Computed values

Q: What does PBEsol give for Bi5InBa2 (I4mm, No. 107) (remark: without LO-TO splitting)?
A: The highest optical phonon frequency at Γ is 117 cm⁻¹.

Q: What does PBEsol give for Sn4PbSeTe4 (I4mm, No. 107) (biaxially strained by +1% in the (100) plane) (remark: without LO-TO splitting)?
A: The highest optical phonon frequency at Γ is 127 cm⁻¹.